DFT results

When K₂TeO₃ [P-3] is calculated with r²SCANh, the unit-cell volume (Z = 2) is 240.1 Å³ and the volume per atom is 20.01 Å³.

When K2HgBr4 [P21] is calculated with r²SCAN+rVV10, the unit-cell volume (14 atoms) is 475.0 Å³ and the volume per atom is 33.93 Å³.

We ran GFN1-xTB (tight binding) on Cu₄OCl₂ [I4/mmm] and found that its unit-cell volume (14 atoms) is 216.3 Å³ and its volume per atom is 15.45 Å³.

We ran HSE06 on Hf6NiGe2 [P-62m] and found that its unit-cell volume is 171.8 Å³ and its number of atoms in the cell is 9.

When ZrI₃ [Pnnm] is calculated with r²SCAN+D4, the unit-cell volume is 576.0 Å³ and the number of atoms in the cell is 16.

When FrK₃Cl₄ [Cmmm] is calculated with HISS+SOC, the unit-cell volume is 560.3 Å³, the number of atoms in the cell is 16 and the volume per atom is 35.02 Å³.

We ran PBEsol on NbWO4 [Cmmm] and found that its unit-cell volume is 136.0 Å³, its number of atoms in the cell is 12 and its volume per atom is 11.33 Å³.

When CdNiCl4 [C2/m] is calculated with LDA, the unit-cell volume is 241.5 Å³, the number of atoms in the cell is 12 and the volume per atom is 20.12 Å³.

We ran r2SCAN on Bi₁₅ScO₂₄ [Pm] and found that its unit-cell volume is 673.2 Å³ and its number of atoms in the cell is 40.

We ran PBEsol on Al₃P₂As [Imm2] and found that its unit-cell volume is 255.0 Å³ and its number of atoms in the cell is 12.

We ran HSE06 on hexagonal LiCdBO₃ and found that its unit-cell volume is 196.0 Å³ and its number of atoms in the cell is 18.

When Zn₅SSe₂Te₂ [I-4m2] is calculated with Stillinger-Weber (force field), the unit-cell volume (20 atoms) is 490.8 Å³.

When Ag₄TeSeS₆ [P1] is calculated with PBEsol, the unit-cell volume is 259.2 Å³ and the number of formula units Z is 1.

When FeAl₆ [Cmcm] is calculated with MACE-MPA-0 (machine-learned potential), the unit-cell volume (28 atoms) is 415.6 Å³.

We ran SevenNet-l3i5 (machine-learned potential) on Ca2PtAuN [P4/mmm] and found that its unit-cell volume (Z = 1) is 99.95 Å³ and its volume per atom is 19.99 Å³.

We ran LAK on delta′-NbN and found that its unit-cell volume is 43.82 Å³ and its number of formula units Z is 2.

When RbAu2Br6Cl [P-1] is calculated with r²SCAN+rVV10, the unit-cell volume (Z = 2) is 615.2 Å³ and the volume per atom is 30.76 Å³.

We ran MEAM (force field) on Ni2Cu5 [C2/m] and found that its unit-cell volume (Z = 2) is 161.5 Å³.

We ran r2SCAN on Ba₃GeO [Pm-3m] and found that its unit-cell volume is 154.8 Å³, its number of atoms in the cell is 5 and its volume per atom is 30.96 Å³.

When BiSc₄Te₃ [I4/mmm] is calculated with r²SCAN+rVV10, the unit-cell volume is 408.8 Å³ and the number of formula units Z is 2.

When Sr₂NiBiO₆ [I4/mmm] is calculated with PET-OMAD-S (machine-learned potential), the unit-cell volume is 254.5 Å³ and the number of formula units Z is 2.

We ran r2SCAN on InGa₅P₂Sb₄ [P3m1] and found that its unit-cell volume is 322.6 Å³ and its number of atoms in the cell is 12.

When TaWMoP₃ [R3] is calculated with PBEsol, the unit-cell volume (hexagonal axes, Z = 3) is 262.8 Å³.

When Ca₃Nb₃Ir₆Al₂Zn [F222] is calculated with MACE-MPA-0 (machine-learned potential), the unit-cell volume is 1168 Å³, the number of atoms in the cell is 60 and the volume per atom is 19.47 Å³.